Computed values

* Co3 V2 Zn2 (R$\bar{3}$m, #166): r²SCAN cell volume (hexagonal axes) 262.7 Å³, number of formula units Z 3
* CaAl2Si2-type BaCd$_{2}$As$_{2}$ (P$\bar{3}$m1, #164): GGA-PBEsol unit cell volume 133.6 Å³, number of atoms in the cell 5